According to r2SCAN+rVV10, CrPS3 (Pnma) has a T_N of 52 K, a molecular-field ordering temperature of 307 K, a θ_CW of -307 K, a magnon bandwidth W of 51 meV, a spin-wave velocity v_sw (maximum) of 13 km s⁻¹ and a slowest spin-wave velocity v_sw of 4.5 km s⁻¹.

According to DFT (r2SCAN), La2Si2O7 (P1) has a one-dimensional rms displacement of La atoms at 0 K of 0.033 Å, a one-dimensional rms displacement of Si atoms at 0 K of 0.041 Å and a one-dimensional rms displacement of O atoms at 0 K of 0.058 Å.

At the DD-r2SCANH level, C8H4N2S2 (No. 14) (under an applied pressure of 4 GPa) shows a computed E_g (direct) of 4.309 eV.

According to hybrid DFT (HSE06), Mg2PbSnTe4 (No. 25) has a computed E_g (direct) of 1.401 eV.

At the DFT (r2SCAN) level, a (010) slab of Al2PdY (No. 63) (Y-terminated, with 2 Al beneath) shows a work function Φ of 2.94 eV.

According to r2SCAN+rVV10, ScSrTe4Y (No. 10) has a density of 5.08 g/cm^3, an energy relative to the most stable decomposition products of 36 meV atom⁻¹ and a cohesive energy per atom of 4.60 eV per atom.

At the hybrid DFT (HSE06) level, N on Si's site next to interstitial F in diamond cubic Si (Fd-3m) shows a net spin magnetic moment m_s at defect charge 0 of 0 μ_B.

At the hybrid DFT (HSE06) level, Ba2O11P2Tc2 (No. 166) shows a largest site-resolved magnetic moment of 1.33 μ_B and a spontaneous magnetization of 0.00 T.

At the DFT (r2SCAN) level, TiTaCo (Fmmm) shows a free-carrier plasma energy without interband screening of 2.85 eV, a lowest unscreened intraband plasma energy over electric-field directions of 2.68 eV, a lowest plasmon energy of 19.22 eV, a plasmonic quality factor −ε_1/ε_2 at 633 nm of 0.06, a solar absorptance of an opaque sample of 37 % and a T_vis of a 10 nm film of 17 %.

At the r2SCAN + spin-orbit coupling level, p-type carriers in AgIn2PSe2 (No. 119) (remark: The undoped crystal's own electrons and holes change the coefficient by 10 μV/K or more up to 10¹⁹ per cm³ at 600 K and up to 10¹⁹ at 900 K, and the second set's often at heavier doping and lower temperature too. Those values, of which some even have their sign reversed, hang on the gap, and on giving electrons and holes the same relaxation time. r2SCAN usually makes a gap too narrow. HSE06 gives these bands a gap of 0.81 eV) shows a Seebeck coefficient (1e+18 cm⁻³ doping, 600 K) of 21 uV/K, a Seebeck coefficient (1e+19 cm⁻³ doping, 600 K) of 437 uV/K, a Seebeck coefficient (1e+20 cm⁻³ doping, 600 K) of 271 uV/K and a Seebeck coefficient (1e+21 cm⁻³ doping, 600 K) of 126 uV/K.

According to DFT-LDA, F8IO2Sb (No. 14) (remark: without LO-TO splitting) has a highest phonon wavenumber at q = 0 (without LO–TO splitting) of 705 cm⁻¹.

According to r2SCAN+rVV10, rhombohedral NaTlO2(10-11) deposited on cubic Si(111), lattice match 2 has a separation work of 3.23 J m-2, a shortest interatomic distance across the interface of 1.62 Å and an interface dipole of -1.50 eV.

According to r2SCAN and r2SCAN+rVV10, Cu2MgSnTe4 (No. 121) has a low-frequency dielectric constant of 13.5.

According to AK13, Cu2CaSiS4 (I-42m) has an electron effective mass m* of 1.23 m_0.

At the HSE06 + spin-orbit coupling level, holes in Al3O3N (R-3m) shows a peak τ-scaled power factor σS²/τ at 300 K of 29 ×10¹⁰ W/(m K² s), a peak τ-scaled power factor σS²/τ at 600 K of 70 ×10¹⁰ W/(m K² s) and a peak τ-scaled power factor σS²/τ at 900 K of 93 ×10¹⁰ W/(m K² s).

According to DFT (r2SCAN), the (110) surface of La3Au2As4 (C2/m) (7.9 Å film) has an avg. NN distance r_NN of 2.681 Å, a vertical distance between the film's topmost and bottommost nuclei of 6.799 Å and a minimum nearest-neighbour distance of 2.517 Å.